Calculated properties

[DFT (r2SCAN)] TlCuScS₃ (space group P2₁/m, #11): Im ε_inter at ħω = 0.5 eV = 16, Im ε_inter at ħω = 0.75 eV = 5.6, Im ε_inter at ħω = 1 eV = 3.4, Im ε_inter at ħω = 1.25 eV = 2.1, Im ε_inter at ħω = 1.5 eV = 1.2, Im ε_inter at ħω = 2 eV = 2.0
[r2SCAN+U] ZnSc₂CrO₆ (space group P-1, #2): cell volume per atom = 12 Å³/atom